Computed values

Crystal, Symmetry, Case, Theory, Remark, Result, expt.
Na2MgIrO4, P2/m, -, r2SCAN meta-GGA, -, electric field gradient V_zz at Mg 0.97 ×10²¹ V/m²; (V_xx − V_yy)/V_zz at the Mg site 0.92; abs(C_Q) for Mg 4.65 MHz; highest pure quadrupole resonance frequency of magnesium 1.24 MHz, -
Cs3Y(PO4)2, P21, "yttrium-on-cesium antisite defect, position 2a, x/a = 0.33, y/b = 0.6, z/c = 0.96", r2SCAN with HSE06 band edges, further charges may be stable, "zero-phonon transition energy for hole capture by the q = +1 defect 4.85 eV; d_FC (hole capture, initial charge state +1) 1.17 eV; avg. phonon energy (h⁺ capture at q = +1) 44 meV; classical nonradiative hole-trapping barrier (defect charge +1 before capture) 2.89 eV; PL peak position for radiative hole capture by the +1 charge state 3.68 eV; photoluminescence linewidth at 300 K for recombination of a valence-band hole with the defect in charge state +1 0.64 eV", -
iron(III) selenite (Fe2(SeO3)3), P63/m, -, r2SCAN+U, -, frequency-pressure slope of the highest phonon mode 2.3 cm-1/GPa; Grüneisen parameter γ_i of the highest-wavenumber mode 0.07; minimum mode Grüneisen parameter γ_min (ω ≥ 50 cm-1) -0.1; B 29 GPa, -
CuSiAsS, R3m, -, r2SCAN + SOC, "The undoped crystal's own electrons and holes change the coefficient by 10 μV/K or more up to 10¹⁹ per cm³ at 600 K and up to 10²⁰ at 900 K, and the second set's often at heavier doping and lower temperature too. Those values, of which some even have their sign reversed, hang on the gap, and on giving electrons and holes the same relaxation time. r2SCAN usually makes a gap too narrow. HSE06 gives these bands a gap of 0.99 eV", "σ_a/τ (undoped, 300 K) 0.0031 ×10¹⁸ per Ω m s; σ_a/τ (undoped, 600 K) 0.37 ×10¹⁸ per Ω m s; σ_a/τ (undoped, 900 K) 2.4 ×10¹⁸ per Ω m s; undoped conductivity σ along lattice vector c divided by scattering time τ at 300 K 0.0014 ×10¹⁸ per Ω m s; undoped conductivity σ along lattice vector c divided by scattering time τ at 600 K 0.14 ×10¹⁸ per Ω m s; undoped conductivity σ along lattice vector c divided by scattering time τ at 900 K 0.74 ×10¹⁸ per Ω m s", -
Pd2AuAl2, P4/mbm, -, r2SCAN meta-GGA, -, palladium 4d density of states at the Fermi energy per eV per palladium atom 0.20; gold 5d density of states at the Fermi energy per eV per gold atom 0.077; aluminum 3p density of states at the Fermi energy per eV per aluminum atom 0.35, -
Zr2CoPt3Si4, P-4m2, -, r2SCAN meta-GGA, -, number of electrons in occupied 3p states per Si atom 3.0; occupied Si 3p band centre relative to E_F -4.61 eV, -
Ag3Sn2Si3P6, I-43m, -, HSE06 + SOC, -, "intrinsic charge-carrier density (n_i, 300 K) 5.9e+15 cm^-3; intrinsic charge-carrier density (n_i, 600 K) 1.8e+18 cm^-3; intrinsic charge-carrier density (n_i, 900 K) 1.6e+19 cm^-3", -
BaRh4S8, C2/m, -, r2SCAN shifted to the HSE06 gap, -, calculated optical absorption onset relative to E_g 0.32 eV; threshold energy for direct absorption of 10 per micrometer 2.13 eV; direct-transition absorption coefficient α(589 nm) 7.6 per μm; theoretical maximum power conversion efficiency of a 0.5 μm thick solar cell from direct absorption 19.0 %, -
Tl2Sn2TeS4, C2/c, (010) surface, r2SCAN+rVV10, -, E_surf 0.3 J m⁻², -
Sr2Au4InGe3, P-4m2, -, r2SCAN meta-GGA, -, interband ε_2 at 0.5 eV 64; interband ε_2 at 0.75 eV 40; interband ε_2 at 1 eV 21; interband ε_2 at 1.25 eV 17; interband ε_2 at 1.5 eV 18; interband ε_2 at 2 eV 12, -
amorphous Al78Hf12Sr10 oxide, -, -, r2SCAN+rVV10, a learned potential made the glass, specific mass 4.13 g/cm3, -
ThCr2Si2-type BaZn2P2, -, -, r2SCAN meta-GGA, -, calculated energy gap 0.1 eV, -
K4V2O3(SO4)4, P-1, -, r2SCAN meta-GGA, -, bulk modulus 23 GPa, -
lithium zinc thiophosphate (LiZnPS4), I-4, -, r2SCAN meta-GGA, -, √⟨u_c²⟩ of Li at 298 K 0.176 angstrom; rms displacement of Li perpendicular to c at 298 K 0.138 angstrom; √⟨u_c²⟩ of Zn at 298 K 0.126 angstrom; rms displacement of Zn perpendicular to c at 298 K 0.116 angstrom; √⟨u_c²⟩ of P at 298 K 0.099 angstrom; rms displacement of P perpendicular to c at 298 K 0.099 angstrom, -
Hf5Al11, P4mm, -, r2SCAN meta-GGA, -, mean Bader effective charge Q_B of Hf 0.65 e; mean Bader effective charge Q_B of Al -0.30 e, -
SrZn2Sb2, P-3m1, -, r2SCAN+rVV10, -, mean on-site interatomic force constant (IFC) for Sr 63 N/m; mean on-site interatomic force constant (IFC) for Zn 62 N/m; mean on-site interatomic force constant (IFC) for Sb 112 N/m, -
Na2ZnSn2S6, Fdd2, lattice parameters and atomic positions from r2SCAN+rVV10, r2SCANh, -, calculated energy gap 2.8 eV, band gap = 2.71 eV (orthorhombic)
Ir2SnGe, Pmmn, -, r2SCAN meta-GGA, -, elastic tensor component C44 83.9 GPa; elastic tensor component C55 29.3 GPa; elastic tensor component C66 108 GPa, -
Nb3Al3C, Fd-3m, -, r2SCAN meta-GGA, -, Re(ε) at 633 nm 3.5; ε″(633 nm) 23, -
Au5ZnGa, Cmcm, -, r2SCAN meta-GGA, -, number of electrons in occupied 4p states per Ga atom 2.5; occupied Ga 4p band centre relative to E_F -4.04 eV, -
PuCuAsF, P4/nmm, -, r2SCAN meta-GGA, -, formation energy -1.9 eV/atom, -
Y6GaSb2, P-62m, -, r2SCAN+rVV10, "metallic, and in good metals electrons carry most of the heat", bulk-to-shear modulus ratio 1.82; compressional wave velocity 4.46 km s⁻¹; transverse sound velocity 2.51 km s⁻¹; average sound velocity 2.79 km s⁻¹; Debye temp. 275 K; amorphous limit of the lattice thermal conductivity 0.58 W/m·K, -
Pb2HfTiO6, Imm2, at 8 GPa, HSE06 hybrid DFT, -, calculated energy gap 2.8 eV, -
InSb2Se, C2/m, -, r2SCAN + SOC, "The undoped crystal's own electrons and holes change the coefficient by 10 μV/K or more up to 10¹⁹ per cm³ at 300 K, up to 10²⁰ at 600 K and up to 10²⁰ at 900 K, and the second set's often at heavier doping and lower temperature too. Those values hang on the overlap, and on giving electrons and holes the same relaxation time. r2SCAN can close a real gap. HSE06 gives these bands a gap of 0.17 eV", "S (undoped, 300 K) 25 μV K⁻¹; S (undoped, 600 K) 17 μV K⁻¹", -
BaMgPdPtO6, P-31m, (10-14) surface, r2SCAN meta-GGA, -, E_surf 1.2 J m⁻², -
CsAgBr2, Cmcm, -, r2SCAN+rVV10, without LO-TO splitting, ω_max(Γ) 156 1/cm, -
Cu2HfTe2Se, C2/m, "Hf on Cu's site, site 4i at 0.05 0 0.16", r2SCAN with HSE06 band edges, -, "zero-phonon transition energy for hole capture by the q = 0 defect 0.63 eV; d_FC (hole capture, initial charge state 0) 0.14 eV; avg. phonon energy (h⁺ capture at q = 0) 15 meV; lower bound on the Huang–Rhys factor S for hole capture in charge state 0 9.0; classical nonradiative hole-trapping barrier (defect charge 0 before capture) 0.44 eV; PL peak position for radiative hole capture by the 0 charge state 0.49 eV", -
Eu2VO4, C2/m, -, r2SCAN+U, -, volume magnetization μ_0M 1.93 T; electron spin polarisation at ε_F 100 %, -
TlNbB2O6, Pna21, -, r2SCAN meta-GGA, -, electron polaron level below the CBM 1.77 eV; self-trapping energy E_ST for electrons 0.67 eV, -
AgZn2GaO4, I-42m, -, r2SCAN meta-GGA, -, square root of the per-axis mean-square displacement (MSD) of Ag at 0 K 0.050 angstrom; square root of the per-axis mean-square displacement (MSD) of Zn at 0 K 0.044 angstrom; square root of the per-axis mean-square displacement (MSD) of Ga at 0 K 0.039 angstrom; square root of the per-axis mean-square displacement (MSD) of O at 0 K 0.056 angstrom, -
ScGa on AlGaN2(10-10), -, -, r2SCAN meta-GGA, -, interfacial energy 0.20 J m⁻², -
MgCoIr, Imma, -, r2SCAN meta-GGA, -, total DOS at the Fermi energy calculated with SOC 0.49 per eV per atom; cohesive energy with SOC 4.44 eV/atom, -